Calculations on an O-on-F antisite defect (OF) in rhombohedral YOF with r2SCAN with HSE06 band edges yield a photoluminescence linewidth at 300 K for recombination of a conduction-band electron with the defect in charge state 0 of 0.72 eV. With r2SCAN+rVV10, we obtain for monoclinic CsHgAsS3 in P21/c, No. 14 (absolute temperature 300 K) an a-axis lattice thermal conductivity of a single 100 nm grain of 0.32 W/mK, a phonon thermal conductivity in the b direction inside one 100 nm grain of 0.47 W/mK and a phonon thermal conductivity in the c direction inside one 100 nm grain of 0.41 W/mK. Calculations on orthorhombic LaZr2Si4 in Immm, No. 71 with DFT-r2SCAN yield an absorption cross section per particle volume (C_abs/V) for a small sphere immersed in water, 400 to 700 nm of 16 μm²/μm³ and an absorption cross section per particle volume (C_abs/V) for a small sphere immersed in water, 700 to 1350 nm of 4.7 μm²/μm³. With r2SCAN+rVV10 with HSE06 band edges, we obtain for Pm-3m Ni3Si(110) on top of Pnma LaInO3(001) (remark: this method failed a lab check: a barrier's change between two metals on one substrate) an electron barrier height of 1.66 eV and a hole barrier height of 2.69 eV. Calculations on Ga2STe2 in I41md with MACE-MPA-0 (machine-learned potential) yield a frequency of the lowest Γ-point optical mode (negative values denote imaginary frequencies) of 45.06 cm⁻¹. Calculations on antiperovskite Sr3SnO in Pm-3m (+1.2% biaxial strain in the (001) plane) with DFT-PBEsol yield a frequency of the lowest Γ-point optical mode (negative values denote imaginary frequencies) of 79.78 cm⁻¹. Calculations on MgMnCr4Se8 in F-43m with MACE-MPA-0 (machine-learned potential) yield a bulk modulus B0 of 64 GPa. With DFT-r2SCAN, we obtain for hexagonal NbWFe4 in P63mc, No. 186 a shear modulus of 113 GPa and an E-modulus of 284 GPa. With r2SCAN+D3(BJ)-ATM, we obtain for monoclinic MgBiS2I in C2/m, No. 12 (remark: doubtful: it includes the strain energy of another functional's geometry) a formation energy from the elements of -1.06 eV/atom. With DFT-r2SCAN, we obtain for orthorhombic TbTiVN4 in Pnma, No. 62 (remark: 4f moments left out) a magnetic moment per atom of 0.00 Bohr magnetons per atom. With DFT-r2SCAN, we obtain for the (001) tetragonal FeCo3Al2 surface in P4/mmm, No. 123 a γ_surf of 2.65 J/m². Calculations on orthorhombic La2Au3Sb in Fmmm, No. 69 with DFT-r2SCAN yield a CIELAB lightness L* of 73, a color coordinate a* of 2, a CIE b* of 3 and a C* of 3.